{"compound": "Al2PdPt4Y", "space_group": "I4/mmm, No. 139", "method": "r2SCAN", "ρλ along the worst axis [×10⁻¹⁶ Ω m²]": 24.0}
{"compound": "Ga2Ni3W", "space_group": "P4/mmm, No. 123", "method": "PBEsol", "C33 [GPa]": 229.2, "C44 [GPa]": 121.8, "polycrystalline Poisson's ratio ν (Hill average)": 0.342, "longitudinal sound speed in the polycrystalline material [km/s]": 5.202, "transverse elastic wave velocity in the polycrystal [km/s]": 2.551, "θD from elastic constants [K]": 370.7}